First-principles data

DFT-r2SCAN gives monoclinic Sr₂PtSn₃ (Cm) a volume of 27.4 Å3/atom.
DFT-r2SCAN gives Ca4Au5Si2 (P2/m) a C11 of 98.9 GPa, a C12 of 47.1 GPa, a C13 of 55.4 GPa, a C22 of 79.9 GPa, a C23 of 49.1 GPa and a C33 of 122 GPa.
r2SCAN+rVV10 with HSE06 band edges gives a Hᵢ center in triclinic Ba(AsF₆)₂ (P1) a ZPL for capture of a valence-band hole (initial charge state -1) of 5.00 eV, a Franck-Condon shift dFC for capture of a hole by a center of charge -1 of 1.91 eV, a mean energy of the phonons coupled to hole capture by a centre of charge -1 of 44 meV, a lower bound on the Huang–Rhys factor S for hole capture in charge state -1 of 43.2, a classical barrier ΔEb for non-radiative hole capture in the -1 charge state of 1.25 eV and a free-to-bound emission peak (radiative hole capture, initial q = -1) of 3.09 eV.
r2SCAN+rVV10 with HSE06 band edges predicts that a Vac_Se center in triclinic TeSe (P1) (site 1a at 0.5 0.23 0.68) (remark: further charges may be stable) has an unpaired electron count at charge +2 of 0.00, an unpaired electron count at charge 0 of 0.00, an unpaired electron count at charge -1 of 1 and an unpaired electron count at charge -2 of 0.00.
r2SCAN+U+rVV10 gives layered double perovskite Cs₄Bi₂MnCl₁₂ a high-frequency edge of the phonon DOS of 297 cm-1, a phonon band centre of 113 cm-1, a Debye temperature from the mean phonon frequency of 217 K, a largest frequency gap in the phonon band structure of 19 cm-1, a vibrational energy at 0 K of 21.0 meV atom⁻¹ and an isochoric specific heat capacity (298 K) of 0.320 kJ/(kg K).
DFT-r2SCAN predicts that monoclinic Ca₂LaRhO₆ (P2₁/c) has a ρλ along the worst axis of 282 ×10⁻¹⁶ Ω m² and a spin polarization of the current of -100 %.
r2SCAN+U predicts that orthorhombic KEuFeO₃ (Cmcm) has an E_form of -2.14 eV atom⁻¹.
mBJ predicts that trigonal HfSiC₂ (P3m1) has a harmonic average of the effective mass of holes over crystal directions of 1.423 m0.